Computed values

Crystal; Space group; Theory; Remark; Result
SrAg₄Au; P6̄m2; GGA-PBEsol; -; net magnetic moment 0.00 μB per formula unit
Eu₅(BO₃)₃F; Pnma; r2SCAN meta-GGA; -; magnetic moment 35.00 μB/formula unit
Co2NiPd; Pmm2; DFT-LDA; another spin order may be lower; net moment per formula unit 4.42 μB
LiMo₂Ni₆; Immm; r2SCAN meta-GGA; -; total spin moment 0.00 μB/formula unit
FeCoPdNi; P4mm; r2SCAN meta-GGA; another spin order may be lower; total magnetic moment per formula unit 5.97 μ_B
Rb3AuPb4; Pmmn; r2SCAN meta-GGA; -; total magnetic moment per formula unit 0.00 μB
In₂GaC; P2₁/c; r2SCAN meta-GGA; -; net magnetic moment 0.00 μB/formula unit
CoMgTi₄O₈; F4̄3m; WC; -; total magnetic moment per formula unit 0.01 μ_B
Cu₂MgSiSe₄; I4̄2m; HSE06 hybrid DFT; -; total magnetic moment 0.00 μB per formula unit
yttrium oxide carbodiimide (Y₂O₂(CN₂)); P3̄m1; r2SCAN meta-GGA; -; magnetic moment per formula unit 0.00 μB
manganese monotelluride (MnTe); P6₃/mmc; r2SCAN meta-GGA; -; magnetic moment 0.00 μB per formula unit
Ba₃MnRu₂O₉; P3̄m1; r2SCAN+U; -; magnetic moment 0.00 μB/formula unit